When TaYSi₂ (space group Pmc2₁) is calculated with MACE-MPA-0 (machine-learned potential), the conventional cell volume (8 atoms) is 143.7 Å³. When Ga₂CS (space group P3m1) is calculated with PBE+D3(BJ), the volume of the unit cell (4 atoms) is 64.96 Å³ and the volume per atom is 16.24 Å³. When PbTi2O6 (space group C2/m) is calculated with r²SCAN+rVV10, the unit cell volume (Z = 2) is 215.1 Å³. When TiN is calculated with DFT-r2SCAN, the unit cell volume (8 atoms) is 76.22 Å³. When Si₂GeSn (space group P3m1) is calculated with DFT-r2SCAN, the unit cell volume (4 atoms) is 96.38 Å³. When MgHg₃S₂Se₂ (space group Cmm2) is calculated with PET-OMAD-S (machine-learned potential), the cell volume V is 420.0 Å³ and the number of formula units Z is 2. When Ru₂LaSi₂ (space group I4/mmm) is calculated with DFT-PBEsol, the volume of the conventional unit cell is 173.6 Å³ and the number of atoms in the cell is 10. We ran DFT-PBE on TaNbC2 (space group P-6m2) and found that its cell volume V is 46.52 Å³ and its number of atoms in the cell is 4. We ran MACE-MPA-0 (machine-learned potential) on TaRh2Al (space group Fm-3m) and found that its conventional cell volume (Z = 4) is 237.5 Å³. We ran DFT-PBEsol on In2BNSb2 (space group Cm) and found that its volume of the conventional unit cell is 259.0 Å³ and its number of formula units Z is 2. When GeSnO₄ (space group P2₁/m) is calculated with SevenNet-0 (machine-learned potential), the volume of the conventional unit cell (12 atoms) is 150.7 Å³ and the volume per atom is 12.56 Å³. When GeTe₂O₆ (space group P2₁/c) is calculated with DFT-r2SCAN, the cell volume is 276.1 Å³, the number of formula units Z is 2 and the volume per atom is 15.34 Å³. We ran DFT-r2SCAN on Pd₂HfMg₂ (space group I4/mmm) and found that its conventional cell volume is 179.0 Å³, its number of atoms in the cell is 10 and its volume per atom is 17.90 Å³. When Th₂PI₂ (space group P3̄m1) is calculated with vdW-DF3-opt2, the volume of the conventional unit cell is 160.9 Å³, the number of atoms in the cell is 5 and the volume per atom is 32.19 Å³. We ran MACE-MPA-0 (machine-learned potential) on Ru₂NbTi (space group P4/mmm) and found that its unit cell volume is 61.20 Å³ and its number of atoms in the cell is 4. When Au₂Ag₆Pd (space group C2/m) is calculated with DFT-r2SCAN, the unit-cell volume is 308.9 Å³ and the number of formula units Z is 2. When NiGd (space group Cmcm) is calculated with DFT-r2SCAN, the unit cell volume is 163.0 Å³ and the number of atoms in the cell is 8. We ran DFT-PBE on CoVSi₂ (space group P4/mmm) and found that its unit cell volume is 47.24 Å³, its number of formula units Z is 1 and its volume per atom is 11.81 Å³. When W₁₀Pb₉BaO₄₀ (space group I4̄) is calculated with DFT-r2SCAN, the cell volume is 1828 Å³, the number of formula units Z is 2 and the volume per atom is 15.23 Å³. When NaBaAgSnS4 (space group I-4) is calculated with PET-OMat-S (machine-learned potential), the volume of the conventional unit cell (Z = 2) is 424.6 Å³. When V₂GdO₄ (space group I4₁/amd) is calculated with DFT-HSE06, the cell volume (Z = 4) is 320.3 Å³. When SnMgF₆ (space group R3̄) is calculated with DFT-HSE06, the volume of the conventional unit cell (hexagonal axes) is 348.6 Å³ and the number of atoms in the cell is 24. We ran r²SCAN+rVV10 on Cs2WO4 (space group C2/m) and found that its unit cell volume (28 atoms) is 628.0 Å³. We ran PET-OMAD-S (machine-learned potential) on Pb₂AsI (space group R3̄m) and found that its unit cell volume (hexagonal axes) is 382.2 Å³ and its number of atoms in the cell is 12. We ran MACE-MPA-0 (machine-learned potential) on Ni₅Co₃B₄ (space group Amm2) and found that its unit cell volume (Z = 2) is 210.3 Å³. When Zn₂Rh₄TiGe (space group P4/mmm) is calculated with PET-OMat-S (machine-learned potential), the unit cell volume (8 atoms) is 112.1 Å³. When Ta₆CoZnCu₈O₂₄ (space group P1) is calculated with r²SCAN+U, the unit cell volume is 434.8 Å³ and the number of formula units Z is 1. When VS (space group Imm2) is calculated with DFT-r2SCAN, the volume of the conventional unit cell (Z = 6) is 209.2 Å³ and the volume per atom is 17.43 Å³. We ran DFT-r2SCAN on Ru₃NiY₂ (space group R3̄m) and found that its volume of the unit cell (hexagonal axes, Z = 3) is 306.0 Å³. We ran SCAN on L12 Ir₃V and found that its unit cell volume (Z = 1) is 53.13 Å³. We ran DFT-r2SCAN on ZnCdMg₂Se₄ (space group P4̄m2) and found that its unit cell volume is 207.8 Å³ and its number of atoms in the cell is 8. We ran DFT-r2SCAN on ZnRh₆Ru (space group P4/mmm) and found that its volume of the unit cell is 109.2 Å³ and its number of formula units Z is 1.